First-principles data

Compound & Space group & Functional & Conventional cell volume (6 atoms) [Å³] & Volume per atom [Å³] \\
\hline
CoP$_{2}$ & Pnnm, orthorhombic & r2SCAN & 77.82 & 12.97 \\